Computed values

Sc2MoN (scandium molybdenum nitride) in P4/nmm, tetragonal was studied in PET-MAD, harmonic, at constant volume, on a structure that the potential relaxed and DFT didn't, where its harmonic heat capacity at 298 K by a learned potential equals 84.4 J/(mol K). Within DFT-r2SCAN, intermetallic YCo9Zn2 in P4/mbm, tetragonal is found to have an energy above hull of 59 meV/atom, a cohesive energy of 4.19 eV/atom, a states at Fermi level of 0.71 per eV per atom, an unenhanced Sommerfeld coefficient of 19.9 mJ/(mol K²) and a density of 8.18 g/cm³.